First-principles data

Formula; Symmetry; Case; Method; Remark; Net moment [μB per atom]
monoclinic La1 Mn1 O6 Sr1 Ti1; Pc, No. 7; -; r2SCAN+U; -; 0.0
rhombohedral copper(II) metasilicate (CuSiO3); R-3, No. 148; -; HLE17; -; 0.2
rhombohedral Cr1 N2 Sc1; R-3m, No. 166; -; r2SCAN meta-GGA; -; 0.0
orthorhombic chromium(III) oxide chloride (CrOCl); Pmmn, No. 59; sheet, layer count 2; r2SCAN+rVV10; -; 1.0
Be2InSi2N5; R-3m; -; r2SCAN meta-GGA; -; 0.0
monoclinic Au5 Ni2 Pd5; C2/m, No. 12; -; r2SCAN meta-GGA; -; 0.2
rhombohedral Au1 S2 Sc1; R-3m, No. 166; -; r2SCANh; -; 0.0
Ba2Zr6PCl17; I4/m; -; r2SCAN+rVV10; -; 0.0
rhombohedral Mn2 O6 Sn1 Zn1; R3, No. 146; moments aligned ferromagnetically; r2SCAN+rVV10; -; 0.8
monoclinic Co2 Cu3 Pt3; Pm, No. 6; -; DFT-LDA; -; 0.5
orthorhombic B2 Ti3 Y2; Pmmn, No. 59; -; r2SCAN meta-GGA; -; 0.0
orthorhombic Ca1 In4 Ru2 Y1; Amm2, No. 38; -; r2SCAN meta-GGA; -; 0.0
tetragonal Bi2 Ce1 Co1 Ni1; P4/nmm, No. 129; -; r2SCAN+SOC; doubtful; 0.1
cubic Ni6 Os1 Zn1; Fm-3m, No. 225; -; r2SCAN meta-GGA; -; 0.4
monoclinic Ag3 Cu1 F7; Cm, No. 8; -; r2SCAN meta-GGA; -; 0.3
hexagonal Co3 Ga2 Y1; P6/mmm, No. 191; -; r2SCAN meta-GGA; -; 0.0